DFT results

At the hybrid DFT (HSE06) level, BaHLuTe2 (P4/mmm) (at the lattice parameters of BaLuTe2F) shows a calculated energy gap of 1.61 eV.